DFT results

BaZnAl3 in I4mm; PET-OMat-S (machine-learned potential); Hill-averaged shear modulus G$_{H}$: 34.75 GPa; aggregate Young's modulus Y (VRH): 83.75 GPa; C$_{11}$: 85.76 GPa; C$_{12}$: 17.17 GPa; C$_{13}$: 34.20 GPa; C$_{33}$: 85.05 GPa
Sr$_{2}$AgSi in P2$_{1}$/m; r2SCAN meta-GGA; DOS(E$_{F}$): 0.63 per eV per atom
CeRu4Sb12 in No. 204; PBE0; calculated E$_{gap}$: 0.00 eV [measured: optical gap = 0.05 eV (filled skutterudite, zero gap from resistivity, optical)]
La3AgN3 in No. 123; DFT (PBEsol); cell volume per atom: 18.0 Å³ per atom